crystal & symmetry & functional & result \\
\hline
Cu$_3$FeCmTi$_3$O$_{12}$ & R$\bar{3}$, no. 148 & r2SCAN+U & net magnetisation 9 μB per formula unit; μ_0M_s 0.51 T \\
CuCm$_2$O$_4$ & I4/mmm, no. 139 & r2SCAN+U & net magnetisation 0.00 μB per formula unit \\